First-principles data

## La2Cu3SnGe4 (space group P-4m2)
r2SCAN results
density of states at the Fermi level: 0.24 per eV per atom

## tetragonal MnPb2 (space group No. 140), applied [110]–[001] shear of +4.5%
MS1 results
near-Fermi-level density of states (DOS, window half-width ≈ 0.2 eV): 0.550 states/eV per atom
highest spin moment of any atom: 4.023 μ_B

## monoclinic K2Li2P2O7 (space group No. 15)
r2SCAN results
me* (DOS): 0.57 m₀
300 K effective density of conduction-band states NC: 1.1e+19 per cm³
energy separation between the two lowest conduction bands: 0.68 eV
hole effective mass: 6.1 m₀
hole DOS effective mass: 5.7 m₀
hole effective density of states (Nv) at 300 K: 3.5e+20 per cm³

## monoclinic Cs(NH3)OH(011) (space group No. 14), H termination above 2 H (out of 3 H), H (out of 3 H) and NO, from the bulk band edges
r2SCAN+rVV10 results
conduction band minimum below the vacuum level: -0.26 eV